DFT-r2SCAN run on trigonal VFeC in P3m1, No. 156 (remark: another spin order may be lower) finished: magnetic moment per formula unit = 2.12 μB
DFT-r2SCAN run on tetragonal Ca6GeAsN2 in P4_2/mnm, No. 136 finished: magnetic moment per formula unit = 0.00 μB
rVV10 run on triclinic VZr2Se3S3 in P1, No. 1 (remark: another spin order may be lower) finished: magnetic moment per formula unit = 1.03 μB
WC run on cubic NbCoNiAl in F-43m, No. 216 (remark: doubtful; other calculations of this phase find no net moment) finished: magnetic moment per formula unit = 0.64 μB
DFT-PBEsol run on tetragonal HfTiMnRu in P4mm, No. 99 (remark: another spin order may be lower) finished: magnetic moment per formula unit = 0.50 μB
DFT-r2SCAN run on monoclinic Ni12Zn9Sn2Ge in Cm, No. 8 finished: magnetic moment per formula unit = 0.00 μB
revPBE run on hexagonal Ti3Co3SiGe2 in P-62m, No. 189 (remark: another spin order may be lower) finished: magnetic moment per formula unit = 0.82 μB
DFT-r2SCAN run on monoclinic Ba3LaPu2O9 in C2/m, No. 12 finished: magnetic moment per formula unit = 0.00 μB
r2SCAN+rVV10 run on cubic Y3PbC in Pm-3m, No. 221 finished: magnetic moment per formula unit = 0.00 μB
DFT-r2SCAN run on trigonal Rb2NaSc(BO3)2 in P-3m1, No. 164 finished: magnetic moment per formula unit = 0.00 μB
DFT-r2SCAN run on cubic Li17Sr6Ni6 in Fm-3m, No. 225 finished: magnetic moment per formula unit = 0.00 μB
r2SCAN+U+rVV10 run on tetragonal MoCl2 in I4/mmm, No. 139 finished: magnetic moment per formula unit = 0.00 μB